| Formula | Symmetry | Theory | Result |
|---|---|---|---|
| BaAl2O(BO3)2 | R32 | r2SCAN | unit cell volume (hexagonal axes) 535.7 Å³; number of formula units Z 3 |
| Sc3HfZr2P6 | C2/m | MACE-MPA-0 (machine-learned potential) | unit cell volume (Z = 2) 436.9 Å³ |
| Cs4HfO4 | C2/m | r2SCAN | unit cell volume (18 atoms) 464.3 Å³ |
| ZnAlSbTe | R3m | HSE06 | unit cell volume (hexagonal axes) 350.3 Å³; number of formula units Z 3; volume per atom 29.19 Å³ |